Computed values

## intermetallic BaCaMgBi2 in Cmc21
r2SCAN+rVV10 results
average electron effective mass: 0.30 m_e